crystal  symmetry  theory  remark  result
TlTa2Se4  P-3m1  r2SCAN  -  cell volume V (7 atoms) 161.9 Å³; volume per atom 23.13 Å³
orthorhombic tridymite (SiO2)  C2221  PET-OMat-S (machine-learned potential)  -  unit cell volume 375.2 Å³; number of formula units Z 8; volume per atom 15.63 Å³
VIrRh2  P4/mmm  PET-OMAD-S (machine-learned potential)  -  volume of the conventional unit cell (4 atoms) 53.42 Å³
ordered K0.5Li1.5O  I4/mmm  PBE  -  volume of the conventional unit cell 144.5 Å³; number of atoms in the cell 12; volume per atom 12.04 Å³
Heusler FeCo2Ge  -  r2SCAN  -  unit cell volume 185.5 Å³; number of formula units Z 4
AuCu3  I4/mmm  HSE06  -  unit cell volume (Z = 2) 107.6 Å³; volume per atom 13.46 Å³
rhombohedral Bi2Te3  R-3m  r2SCAN+rVV10  -  unit cell volume (hexagonal axes, Z = 3) 528.3 Å³
Ta5Ru  Cmmm  PBEsol  -  conventional cell volume (12 atoms) 201.6 Å³
ordered Zr0.75Ti0.25N  Pmm2  PBEsol  -  unit cell volume 89.62 Å³; number of atoms in the cell 8
GaB  R3m  r2SCAN+SOC  -  unit cell volume (hexagonal axes, Z = 6) 144.5 Å³; volume per atom 12.04 Å³
CaTiCl6  R-3  LDA  -  cell volume (hexagonal axes) 547.3 Å³; number of atoms in the cell 24
MgZrN2  I4_1/amd  MS-PBEl  -  unit cell volume (16 atoms) 184.7 Å³; volume per atom 11.54 Å³
NbV3C2  Imma  r2SCAN  -  conventional cell volume (Z = 4) 284.6 Å³; volume per atom 11.86 Å³
Be6In5Al7Si6N24  P1  r2SCAN  -  unit-cell volume (Z = 1) 490.1 Å³
Ag4Pt5  I4/mmm  PET-OMAD-S (machine-learned potential)  -  volume of the conventional unit cell (Z = 2) 281.2 Å³
Nb2AsP  Cm  PET-MAD-S 1.6 (machine-learned potential)  -  conventional cell volume 402.1 Å³; number of formula units Z 6
Mg2Sn7Te10  P-3m1  r2SCAN  -  unit cell volume (19 atoms) 630.8 Å³
Rb2Se2S  Cmc21  r2SCAN+rVV10  -  volume of the unit cell (20 atoms) 649.6 Å³; volume per atom 32.48 Å³
HfSnS4  Cmmm  r2SCAN  -  unit cell volume 273.9 Å³; number of formula units Z 2; volume per atom 22.82 Å³
Sr5CaAg4Hg2  C2/m  HSE06  -  cell volume V 736.3 Å³; number of atoms in the cell 24
GaB3N4  Imm2  GFN1-xTB (tight binding)  doubtful: it relaxed to a cell whose proportions differ from the given one's by over 8%  unit cell volume 187.6 Å³; number of formula units Z 2
PaMo6S8  R-3  r2SCAN  -  cell volume (hexagonal axes, 45 atoms) 816.3 Å³; volume per atom 18.14 Å³
BaCl2  P-62m  r2SCAN+D3(BJ)  -  unit cell volume (9 atoms) 260.9 Å³
Lu2Mn3Se6  C222  r2SCAN+rVV10  -  unit cell volume (22 atoms) 544.5 Å³